Simulation summary

Within DFT (r2SCAN), SnCuSc [P6_3mc, no. 186] is found to have a unit-cell volume (6 atoms) of 114.4 Å³.
AuEuAs [P6_3/mmc, no. 194] was studied in SevenNet-0 (machine-learned potential), where its cell volume equals 145.7 Å³, its number of atoms in the cell equals 6 and its volume per atom equals 24.29 Å³.
Within revPBE+U, Rh3LuC [Pm-3m, no. 221] is found to have a unit cell volume of 71.85 Å³ and a number of formula units Z of 1.
B2 CoAl [Pm-3m] was studied in DFT (r2SCAN), where its unit cell volume equals 22.76 Å³ and its number of formula units Z equals 1.
hexagonal Na3P [P6_3/mmc, no. 194] was studied in DFT-PBEsol, where its cell volume V equals 183.1 Å³ and its number of atoms in the cell equals 8.
Al2Co [Fm-3m, no. 225] was studied in MACE-MPA-0 (machine-learned potential), where its cell volume V (Z = 4) equals 177.8 Å³.
AlCu3Pt [Imm2, no. 44] was studied in HISS, where its unit cell volume equals 129.6 Å³ and its number of formula units Z equals 2.
Within GFN1-xTB (tight binding), Ti [Fm-3m] is found to have a unit-cell volume (4 atoms) of 73.47 Å³.
Al2Zr [I4_1/amd, no. 141] was studied in DFT (r2SCAN), where its volume of the unit cell equals 429.9 Å³ and its number of formula units Z equals 8.
Cu2NiSn [P4/mmm] was studied in BLYP, where its volume of the unit cell equals 58.62 Å³ and its number of formula units Z equals 1.
Hg2Ge2N3Cl3 [R3] was studied in PET-OMAD-S (machine-learned potential), where its cell volume V (hexagonal axes, 30 atoms) equals 508.6 Å³.
HfS2 [Fd-3m, no. 227] was studied in r2SCAN+rVV10, where its volume of the unit cell equals 1087 Å³, its number of atoms in the cell equals 48 and its volume per atom equals 22.65 Å³.